| compound | symmetry | case | theory | m_e* [m0] |
|---|---|---|---|---|
| carbon dioxide phase III | - | at 2 GPa | OFR2 | 0.72 |
| V3O4F2 | C2/m, monoclinic | - | r2SCAN+U | 3.80 |
| CrW2O6 | P3 | - | r2SCAN+U | 4.00 |
| C22H12F8N6NiO2 | P-1, triclinic | - | r2SCAN+rVV10 | 12.00 |
| Ba2Ca2P2O | I4/mmm | - | r2SCAN-L | 0.27 |
| Lu3CuO6 | P-1, triclinic | - | r²SCAN | 1.90 |
| Mn3In2Cl8 | C2/m | - | r2SCAN+U+rVV10 | 4.90 |
| CrVS3 | R-3 | - | r²SCAN | 3.90 |
| Sr2Se3 | P-1 | - | r²SCAN | 0.33 |
| GaP3O9 | P21/c | - | r²SCAN | 0.56 |
| Cs4ZnO3 | P21/c, monoclinic | - | r2SCAN+rVV10 | 0.41 |
| SrGeAs2 | I-42d, tetragonal | - | r2SCAN+rVV10 | 0.40 |
| SnZnSSe | R3m | sheet, 3 layers | rSCAN | 0.50 |
| Sr2GeTe4 | P21/m, monoclinic | - | r2SCAN+rVV10 | 0.44 |
| InHfF5 | Immm, orthorhombic | - | r2SCAN+rVV10 | 0.60 |
| C4H12O3Si | P21/c, monoclinic | - | r2SCAN+rVV10 | 1.10 |